DFT (r2SCAN) predicts that ordered K0.5NaRb0.5AgBi (space group Pm, No. 6) has a unit cell volume (8 atoms) of 264.9 Å³ and a volume per atom of 33.12 Å³.
r2SCAN+rVV10 gives LiAg2O4 (space group P2/m, No. 10) a unit cell volume (Z = 1) of 81.06 Å³.
DFT (PBE) predicts that BaLa2PtO5 (space group P4/mbm, No. 127) has a unit cell volume of 288.4 Å³ and a number of atoms in the cell of 18.
DFT (r2SCAN) predicts that Lu2Co15Ni2 (space group R-3m, No. 166) has a unit cell volume (hexagonal axes, Z = 3) of 702.8 Å³.
r2SCAN+rVV10 predicts that BiSbI2 (space group C2/m, No. 12) has a unit cell volume (16 atoms) of 628.6 Å³ and a volume per atom of 39.29 Å³.
DFT (r2SCAN) gives AgMg2InTe4 (space group I-42m, No. 121) a unit cell volume of 542.9 Å³ and a number of atoms in the cell of 16.
r2SCAN+SOC gives TaW2ReP4 (space group P-6m2, No. 187) a unit cell volume (Z = 1) of 117.3 Å³.
optB88-vdW predicts that HfZr3C3N (space group Amm2, No. 38) has a unit cell volume (16 atoms) of 202.2 Å³ and a volume per atom of 12.64 Å³.
PET-OMat-S (machine-learned potential) predicts that In3P2Sb (space group Imm2, No. 44) has a unit cell volume (Z = 2) of 353.9 Å³.
r2SCAN+rVV10 gives Bi2Sb (space group I4/mmm, No. 139) a unit cell volume of 404.3 Å³ and a number of formula units Z of 4.
DFT (PBEsol) gives Sn3Si3N8 (space group R-3m) a unit cell volume (hexagonal axes) of 446.5 Å³, a number of formula units Z of 3 and a volume per atom of 10.63 Å³.
hybrid DFT (HSE06) gives SrPb2SiCl2 (space group C2/m) a unit cell volume of 398.8 Å³, a number of formula units Z of 2 and a volume per atom of 33.23 Å³.
r2SCAN+rVV10 predicts that Ba6IrPd (space group C2/m) has a unit cell volume (16 atoms) of 772.0 Å³.
PET-OMat-S (machine-learned potential) predicts that ThPd2H2 (space group P6/mmm, No. 191) has a unit cell volume (5 atoms) of 68.55 Å³.
r2SCAN+rVV10 predicts that Ti2V3P5 (space group C2221, No. 20) has a unit cell volume (Z = 4) of 591.6 Å³.
SCAN gives Mg3ZnO4 (space group Pm-3m, No. 221) a unit cell volume of 75.16 Å³ and a number of formula units Z of 1.